Pm-3m ZrIr3(100) on C2/m Ni3Sn4(001) / r2SCAN+rVV10 / work per unit area to separate the interface into two free surfaces: 4.65 J/m2 / shortest interatomic distance across the interface: 2.61 Å / contact potential difference: 0.74 eV
Fm-3m CdF2(111) on Fm-3m HgF2(111) / r2SCAN+rVV10 / work per unit area to separate the interface into two free surfaces: 1.25 J/m2 / shortest interatomic distance across the interface: 2.28 Å / interface dipole: -0.0679 eV
P6₃/mmc Nd (0001)/P4̄m2 InGaP₂ (100) [zincblende (110)] interface / r2SCAN+rVV10 (remark: this method failed a lab check: work of separation) / work per unit area to separate the interface into two free surfaces: 2.29 J/m2
Bi (0001) bonded to fluorite-structured CeO₂ (111) / r2SCAN+rVV10 (remark: this method failed a lab check: a work of adhesion's change between two substrates) / reversible work per unit area to separate the interface into two free surfaces: 0.39 J/m2 / work of adhesion (capped at twice the metal surface energy): 0.39 J/m2
P31c Si₃N₄ (101̄0)/Fm3̄m K₂Se (110) interface / r2SCAN+rVV10 / work per unit area to separate the interface into two free surfaces: 2.04 J/m2 / shortest interatomic distance across the interface: 2.25 Å / interface dipole: 2.38 eV
Fd3̄m Ge (110)/P6₃/m Si₃N₄ (101̄0) interface / r2SCAN+rVV10 / work per unit area to separate the interface into two free surfaces: 2.31 J/m2 / shortest interatomic distance across the interface: 1.91 Å / interface dipole: -0.869 eV
Rh (111) bonded to rock salt-structured TiN (110) / r2SCAN+rVV10 / reversible work per unit area to separate the interface into two free surfaces: 4.17 J/m2 / work of adhesion (capped at twice the metal surface energy): 4.17 J/m2 / contact angle (CA): 56 deg / vertical distance across the interface: 2.03 Å
Pm3̄n W (100)/P1̄ Ca₂V₂O₇ (101) interface / r2SCAN+rVV10 (remark: this method failed a lab check: work of separation) / work per unit area to separate the interface into two free surfaces: 1.75 J/m2
Fm-3m Pt(111) on P63/mmc Nb2AlC(0001) / r2SCAN+rVV10 / work per unit area to separate the interface into two free surfaces: 6.01 J/m2 / shortest interatomic distance across the interface: 2.53 Å / contact potential difference: 1.03 eV
Fm-3m ZrN(100) on I4/mmm CaO2(001) / r2SCAN+rVV10 (remark: this method failed a lab check: work of separation) / work per unit area to separate the interface into two free surfaces: 5.56 J/m2
P4̄m2 AlGaAs₂ (100) [zincblende (110)]/Fd3̄m La₂Zr₂O₇ (110) interface, fit 2 / r2SCAN+rVV10 / work per unit area to separate the interface into two free surfaces: 1.10 J/m2 / shortest interatomic distance across the interface: 1.79 Å / interface dipole: 1.93 eV
P2₁3 PtAl (111)/Fm3̄m NiSi₂ (111) interface / r2SCAN+rVV10 / work per unit area to separate the interface into two free surfaces: 3.50 J/m2 / shortest interatomic distance across the interface: 2.42 Å / contact potential difference: -0.05 eV